Computed values

We ran r²SCAN+D3(BJ) on rhombohedral SnMoS4 [R3m] and found that its volume of the conventional unit cell (hexagonal axes, Z = 3) is 362.4 Å³.

We ran DFT (r2SCAN) on TiFeH2 [Cmmm] and found that its unit-cell volume is 122.7 Å³ and its number of atoms in the cell is 16.

We ran DFT (r2SCAN) on TiMo3W2PtAl [Pm] and found that its cell volume V is 123.6 Å³ and its number of atoms in the cell is 8.

We ran PET-OMAD-S (machine-learned potential) on rhombohedral Ga6AlAsSb6 [R3m] and found that its volume of the unit cell (hexagonal axes) is 1166 Å³ and its number of atoms in the cell is 42.